Computed values

formula  space group  functional  result
OI-HfO2  -  r2SCAN meta-GGA  percent change in lattice parameter a per 1% change in volume 0.37; per cent change in b-axis length for a unit-cell volume change of 1 per cent 0.35; percentage lattice strain Δc/c at 1% volume dilatation 0.27
tetragonal LaBi2O4I  P4/mmm  r2SCAN meta-GGA  percent change in lattice parameter a per 1% change in volume 0.18; percentage lattice strain Δc/c at 1% volume dilatation 0.64
rhombohedral SnP3  R-3m  r2SCAN meta-GGA  percent change in lattice parameter a per 1% change in volume 0.14; percentage lattice strain Δc/c at 1% volume dilatation 0.72
1T'-TaTe2  C2/m  r2SCAN+rVV10  percent change in lattice parameter a per 1% change in volume 0.55; per cent change in b-axis length for a unit-cell volume change of 1 per cent 0.17; percentage lattice strain Δc/c at 1% volume dilatation 0.48